crystal; symmetry; system; method; remark; result
orthorhombic InAl2N3; Cmc2_1, orthorhombic; -; HSE06; -; "calculated direct band gap 3.55 eV; mass density 4.94 g/cm3; energy above the convex hull of competing phases 34 meV/atom"
Ta5W4Mn; P4/mmm; -; r2SCAN; -; "plasma frequency 6.56 eV; r.m.s. Fermi speed 7.09 ×10⁵ m/s; product of electrical resistivity ρ and carrier mean free path λ 8.97 ×10⁻¹⁶ Ω m²; ωp,min 5.42 eV; largest principal plasma frequency 7.06 eV; ρ0λ along the best axis 7.68 ×10⁻¹⁶ Ω m²"
triclinic C2H3KN8O2; P-1, triclinic; electrons in the conduction band; HSE06 + spin-orbit coupling; -; "S (600 K, doping 1e+18 cm⁻³) -705 uV/K; S (600 K, doping 1e+19 cm⁻³) -506 uV/K; S (600 K, doping 1e+20 cm⁻³) -308 uV/K; S (600 K, doping 1e+21 cm⁻³) -113 uV/K"
Fm-3m Pt(111) on P63mc CdS(0001)A; -; -; r²SCAN+rVV10; this method failed a lab check: work of separation; work of separation (WoS) 2.01 J/m^2
Fm-3m CaTe(100) on P-3m1 SrMg2As2(0001); -; -; r²SCAN+rVV10 with HSE06 band edges; -; "valence-band offset (film minus the substrate) -0.503 eV; conduction-band offset (film minus the substrate) -0.337 eV"
orthorhombic CsCaCrF6; Imma, orthorhombic; -; r²SCAN+U; -; "NN Cr–F separation 1.90 Å; NN Ca–F separation 2.21 Å; NN Cs–F separation 3.10 Å"
cubic NaSrCrH6; F-43m, cubic; -; r2SCAN; -; "electric field gradient Vzz at Na 0.00 ×10²¹ V/m²; electric field gradient Vzz at Sr 0.02 ×10²¹ V/m²; EFG asymmetry parameter η at the Sr site 0.00; magnitude of CQ(Sr) 0.147 MHz; highest nuclear quadrupole resonance frequency of strontium 0.024 MHz; electric field gradient Vzz at Cr 0.009 ×10²¹ V/m²"
tetragonal SrAg2PbS4; I-42m, tetragonal; +1.5% uniaxial strain along [100]; PET-MAD-S 1.6 (machine-learned potential); -; wavenumber of the lowest-lying optical phonon at the Brillouin zone centre (negative if imaginary) 53.10 1/cm
ZnTiIrGa; F-43m; -; PBEsol; doubtful; static relative permittivity 53
orthorhombic WPd4Cu; Pmmm, orthorhombic; -; r2SCAN; -; formation energy from the elements -0.1 eV/atom
trigonal Ta3Nb2VC6; P3m1, trigonal; point defect Sc_Ta (site 2 of 3), 1 in 12; PBEsol; -; energy of substitution -0.8 eV
tetragonal MgPbSSe; P4/mmm, tetragonal; -; LDA; -; wavenumber of the lowest-lying optical phonon at the Brillouin zone centre (negative if imaginary) -115.4 1/cm